First-principles data

non-crystalline Si$_{27}$Al$_7$B$_7$O$_{27.2}$N$_{31.9}$
functional: r2SCAN+rVV10
remark: a learned potential made the glass
dielectric constant (electronic part): 3.23
static relative permittivity: 6.80

non-crystalline GeAsTeSe (atomic ratio Ge:As:Te:Se = 12:15:10:63)
functional: r2SCAN+rVV10
remark: a learned potential made the glass
dielectric constant (electronic part): 7.65
static relative permittivity: 10.3

amorphous Hf51Y28Al21 oxynitride with 47% N
functional: r2SCAN+rVV10
remark: a learned potential made the glass
dielectric constant (electronic part): 5.19
static relative permittivity: 20.5

non-crystalline Sn$_{20.8}$W$_{5.7}$Ge$_5$O$_{68.6}$
functional: r2SCAN+rVV10
remark: a learned potential made the glass
dielectric constant (electronic part): 3.81
static relative permittivity: 11.9

non-crystalline SiTe (atomic ratio Si:Te = 47:53)
functional: r2SCAN+rVV10
remark: a learned potential made the glass
dielectric constant (electronic part): 9.55
static relative permittivity: 12.3

non-crystalline GeTeSe (atomic ratio Ge:Te:Se = 35:29:36)
functional: r2SCAN+rVV10
remark: a learned potential made the glass
dielectric constant (electronic part): 10.5
static relative permittivity: 20.0

amorphous Al46Hf32Si22 oxide
functional: r2SCAN+rVV10
remark: a learned potential made the glass
dielectric constant (electronic part): 3.18
static relative permittivity: 11.2

non-crystalline Si$_{23.2}$Mg$_{18.2}$O$_{46.2}$N$_{12.3}$
functional: r2SCAN+rVV10
remark: a learned potential made the glass
dielectric constant (electronic part): 2.83
static relative permittivity: 8.03

amorphous Al86Hf7Si7 oxide
functional: r2SCAN+rVV10
remark: a learned potential made the glass
dielectric constant (electronic part): 2.91
static relative permittivity: 9.45

non-crystalline Hf$_{24.6}$Ta$_{5.5}$Zr$_{2.3}$O$_{67.6}$
functional: r2SCAN+rVV10
remark: a learned potential made the glass
dielectric constant (electronic part): 4.47
static relative permittivity: 21.2

non-crystalline Hf$_{36.8}$Al$_{1.9}$O$_{30.6}$N$_{30.6}$
functional: r2SCAN+rVV10
remark: a learned potential made the glass
dielectric constant (electronic part): 5.90
static relative permittivity: 25.1

non-crystalline Sn$_{27.4}$Ga$_{4.6}$Zn$_{3.2}$O$_{64.9}$
functional: r2SCAN+rVV10
remark: a learned potential made the glass
dielectric constant (electronic part): 4.23
static relative permittivity: 14.3

non-crystalline Al$_{14.3}$Zr$_{14.3}$Ga$_{6.2}$Ti$_{1.8}$O$_{63.2}$
functional: r2SCAN+rVV10
remark: a learned potential made the glass
dielectric constant (electronic part): 3.84
static relative permittivity: 16.4

non-crystalline Hf$_{30.8}$Ba$_{3.8}$O$_{65.4}$
functional: r2SCAN+rVV10
remark: a learned potential made the glass
dielectric constant (electronic part): 4.13
static relative permittivity: 18.8

amorphous Zn51Al35Ga7Mg7 oxide
functional: r2SCAN+rVV10
remark: a learned potential made the glass
dielectric constant (electronic part): 3.35
static relative permittivity: 10.8

non-crystalline Sn$_{23.4}$W$_{5.3}$Zn$_{4.3}$O$_{67}$
functional: r2SCAN+rVV10
remark: a learned potential made the glass
dielectric constant (electronic part): 4.25
static relative permittivity: 15.8

non-crystalline Si$_{23.5}$Ca$_{5.2}$Zn$_{4.5}$B$_{4.1}$O$_{62.8}$
functional: r2SCAN+rVV10
remark: a learned potential made the glass
dielectric constant (electronic part): 2.40
static relative permittivity: 5.72

non-crystalline GeAsSeS (atomic ratio Ge:As:Se:S = 24:30:20:26)
functional: r2SCAN+rVV10
remark: a learned potential made the glass
dielectric constant (electronic part): 7.62
static relative permittivity: 10.5

non-crystalline GeSeS (atomic ratio Ge:Se:S = 24:60:16)
functional: r2SCAN+rVV10
remark: a learned potential made the glass
dielectric constant (electronic part): 5.67
static relative permittivity: 7.38

non-crystalline La$_{27.7}$Al$_{17.7}$O$_{27.9}$N$_{26.8}$
functional: r2SCAN+rVV10
remark: a learned potential made the glass
dielectric constant (electronic part): 5.10
static relative permittivity: 24.4